## Pb3CuGe5O14 (C2/c)
r2SCAN meta-GGA results
net magnetic moment μ: 0.04 μB per atom

## Ce2NiCrS5 (Cmc21)
r2SCAN meta-GGA results
net magnetic moment μ: 0.44 μB per atom

## TlAlSiO4 (P21/c)
r2SCAN+rVV10 results
net magnetic moment μ: 0.00 μB per atom

## NaAgGaAlO4 (Pc)
r2SCAN+rVV10 results
net magnetic moment μ: 0.00 μB per atom

## SrSeO3 (P21/m)
rev-vdW-DF2 results
net magnetic moment μ: 0.00 μB per atom

## TlPb2O2I (P21/m)
r2SCAN+rVV10 results
net magnetic moment μ: 0.00 μB per atom

## Sr2Pt7ZnP3 (I-4m2)
r2SCAN meta-GGA results
net magnetic moment μ: 0.00 μB per atom

## SrCu3Sn4O12 (Im-3)
r2SCAN+U results
net magnetic moment μ: 0.15 μB per atom